DFT results

Calculations on ScHfRuAl (P4mm) with DFT-r2SCAN yield a formation energy from the elements of -0.62 eV atom⁻¹.

Calculations on Ti₅₃PdC₂₇N₂₇ (P1) with DFT-r2SCAN yield a formation energy from the elements of -1.44 eV atom⁻¹.

With DFT-r2SCAN, we obtain for FeCo2Sn (P4/mmm) a formation energy from the elements of -0.02 eV atom⁻¹.

With rVV10, we obtain for InGaTe₃ (P2₁/m) a formation energy from the elements of -0.19 eV atom⁻¹.

Calculations on LiMn₃Te₄ (Pm3̄m) with DFT-r2SCAN yield a formation energy from the elements of -0.59 eV atom⁻¹.

Calculations on CuInW2O8 (C2/c) with DFT-HSE06 yield a formation energy from the elements of -1.81 eV atom⁻¹.

Calculations on Zr₂ZnB₂ (Cmmm) with DFT-r2SCAN yield a formation energy from the elements of -0.76 eV atom⁻¹.

With SOGGA, we obtain for AlInGaAsP₂ (C222₁) a formation energy from the elements of -0.29 eV atom⁻¹.

Calculations on HoI₂Cl (C2/m) with r2SCAN+rVV10 yield a formation energy from the elements of -1.95 eV atom⁻¹.

With HSE06+D3, we obtain for Na₂TlGaPo₄ (I4̄) a formation energy from the elements of -0.34 eV atom⁻¹.

With DFT-r2SCAN, we obtain for wurtsalt ZnZrN₂ (P3m1) a formation energy from the elements of -1.12 eV atom⁻¹.

With r2SCAN+rVV10, we obtain for Cs₂ZrAg₂Po₄ (C222) a formation energy from the elements of -0.72 eV atom⁻¹.

With DFT-HSE06, we obtain for Ag₂CdSiO₄ (I4̄) (remark: doubtful: it includes the strain energy of another functional's geometry) a formation energy from the elements of -1.37 eV atom⁻¹.

Calculations on Ca₃La₂Mg₄ (P3̄m1) with DFT-r2SCAN yield a formation energy from the elements of -0.06 eV atom⁻¹.

With DFT-HSE06, we obtain for RuPd2Si4 (R-3m) a formation energy from the elements of -0.36 eV atom⁻¹.

With r2SCAN+U, we obtain for AgVO(AsO₄) (P2₁/c) a formation energy from the elements of -1.63 eV atom⁻¹.